First-principles data

Formula & Space group & System & Theory & Remark & Calculated energy band gap [eV] \\
\hline
Sc3NbRu4 & I4/mmm & - & r2SCAN & - & 0.00 \\
CdBi₂Te₂Se₂ & C2, no. 5 & - & PBEsol & - & 0.15 \\
CsHS & P21/m & -1% biaxial strain in the (010) plane & DD-RSH-CAM & - & 6.03 \\
TiAg₂In & P2/m, no. 10 & on the lattice of ZrAg2In & r2SCAN & doubtful & 0.00 \\
LaZnAl & P6₃mc, no. 186 & +3.38% shear strain between [11-20] and [1-100] & PBEsol & - & 0.00 \\
HfTi₂Ga₄ & Immm, no. 71 & at 4 GPa & HSE06 & - & 0.00 \\
PtRu3 & Pm-3m & - & PBEsol & - & 0.00 \\
Sn₂As₂Te₅ & P3m1, no. 156 & P3m1 order with 21% unlike pairs & HSE06 & - & 0.00 \\
C₁₅H₁₁NO₂ & P2₁, no. 4 & - & HSE06 & - & 2.74 \\
Pb₇GeTe₈ & Fm3̄m, no. 225 & - & HSE06 & - & 0.95 \\
Ca₂MgAsP & Cmc2₁, no. 36 & - & HSE06 & - & 1.96 \\
CsAgMgTe2 & I-4m2 & -1.5% uniaxial strain along [100] & PBEsol+D3(BJ)-ATM & - & 1.73 \\
Lu3BiO3 & C2/m & - & GW (G0W0@HSE06) & - & 0.85 \\
VWS₂Te₂ & P3m1, no. 156 & - & HSE06 & - & 0.00 \\
Ba₂N₆IBr & Pm, no. 6 & - & HSE12s & - & 4.59 \\
WMoRuCo₅ & C2, no. 5 & -2.4% uniaxial strain along [010] & r2SCAN & - & 0.00 \\